DFT results

orthorhombic Fr2MgSeS (Ima2); PBEsol; unit cell volume (Z = 4) 714.3 Å³
tetragonal LiRaCl3 (P4/mbm); r2SCAN; unit cell volume (10 atoms) 242.8 Å³
trigonal CrWN2 (P-3m1); r2SCAN; volume of the conventional unit cell 37.72 Å³; number of atoms in the cell 4; volume per atom 9.430 Å³
benitoite-type BaTiSi3O9; HSE06+D3; unit cell volume 367.1 Å³; number of atoms in the cell 28
tetragonal YRu2B2 (I4/mmm); r2SCAN; unit cell volume (Z = 2) 147.4 Å³
trigonal RbAlBiH (P3m1); SG4; cell volume V 109.7 Å³; number of atoms in the cell 4
HfNb3Mn4Ge4 (P-62m); LDA; volume of the conventional unit cell 502.9 Å³; number of atoms in the cell 36
rhombohedral W2AlB6 (R-3m); r2SCAN; unit cell volume (hexagonal axes, Z = 3) 240.0 Å³
monoclinic SrLa3MgCoO8 (Cm); r2SCAN+U; conventional cell volume (Z = 2) 373.8 Å³
TiTaWCo (F-43m); r2SCAN+rVV10; cell volume 237.1 Å³; number of atoms in the cell 16
tetragonal Na2RuO2Cl4 (I4/mmm); r2SCAN+D3(BJ); unit cell volume (Z = 2) 347.5 Å³; volume per atom 19.31 Å³
Sr8NiAu2 (C2/m); r2SCAN; unit-cell volume 909.9 Å³; number of atoms in the cell 22
cubic ScAu2Al (Fm-3m); PET-OMAD-S (machine-learned potential); cell volume V (Z = 4) 275.1 Å³
cubic Na3YO3 (Pm-3m); r2SCAN; conventional cell volume (7 atoms) 100.3 Å³
tetragonal Y4Bi3PS4 (I-42m); r2SCAN+D3(BJ)-ATM; cell volume (Z = 2) 567.4 Å³
rhombohedral Ag6Co (R-3); EAM (force field); cell volume (hexagonal axes) 341.3 Å³; number of formula units Z 3; volume per atom 16.25 Å³
tetragonal CeSi2 (I41/amd); r2SCAN; unit cell volume (12 atoms) 244.0 Å³; volume per atom 20.33 Å³
cubic FeCo7 (Im-3m); r2SCAN; cell volume (Z = 2) 176.3 Å³
C-type La2O3; PBE; volume of the unit cell 1482 Å³; number of atoms in the cell 80
B2 RuAl (Pm-3m); r2SCAN-L; cell volume V 26.78 Å³; number of formula units Z 1
orthorhombic WGeSi (Amm2); PBE; cell volume (24 atoms) 349.5 Å³
Cs3KAu2Bi2 (Pm); r2SCAN+rVV10; unit cell volume (8 atoms) 325.2 Å³
rhombohedral Ag5Bi (R32); LDA; volume of the conventional unit cell (hexagonal axes, 18 atoms) 322.9 Å³; volume per atom 17.94 Å³
cubic Ra2ZnSeO6 (Fm-3m); LDA; unit-cell volume 511.1 Å³; number of atoms in the cell 40; volume per atom 12.78 Å³